Computed values

We ran r2SCAN on GaMgCa4 (C2/c) and found that its imaginary part of the dielectric constant due to interband transitions at 3 eV is 3.4 and its imaginary part of the dielectric constant due to interband transitions at 5 eV is 2.9.
When Yb3Pt2Ga9 (Immm) is calculated with r2SCAN, the imaginary part of the dielectric constant due to interband transitions at 3 eV is 16 and the imaginary part of the dielectric constant due to interband transitions at 5 eV is 8.1.
We ran r2SCAN on Hf2TaRh (P4/mmm) and found that its imaginary part of the dielectric constant due to interband transitions at 0.5 eV is 85, its imaginary part of the dielectric constant due to interband transitions at 0.75 eV is 62, its imaginary part of the dielectric constant due to interband transitions at 1 eV is 47, its imaginary part of the dielectric constant due to interband transitions at 1.25 eV is 33, its imaginary part of the dielectric constant due to interband transitions at 1.5 eV is 28 and its imaginary part of the dielectric constant due to interband transitions at 2 eV is 17.
When Mg2AgGaAl (P21/m) is calculated with r2SCAN, the imaginary part of the dielectric constant due to interband transitions at 3 eV is 14 and the imaginary part of the dielectric constant due to interband transitions at 5 eV is 2.3.